DFT results

crystal  space group  functional  result
TiSiC2  R3m  rev-vdW-DF2  unit cell volume (hexagonal axes, Z = 6) 260.4 Å³; volume per atom 10.85 Å³
BaPbTi2O6  #107  PBE  unit cell volume (20 atoms) 283.7 Å³
alpha-quartz SiO2  -  PBE  conventional cell volume 113.1 Å³; number of formula units Z 3; volume per atom 12.56 Å³
Pd8Al  #139  PBEsol  volume of the conventional unit cell 259.0 Å³; number of atoms in the cell 18
ZrRh2Pt8  #12  r2SCAN  unit cell volume 339.7 Å³; number of formula units Z 2
Cu2Sb  P4/nmm  r2SCAN  volume of the unit cell 96.84 Å³; number of atoms in the cell 6
CoPd3Se6  #148  PET-OMat-S (machine-learned potential)  volume of the unit cell (hexagonal axes, 30 atoms) 604.5 Å³
ZrPb  #63  PET-OMat-S (machine-learned potential)  unit-cell volume 200.5 Å³; number of formula units Z 4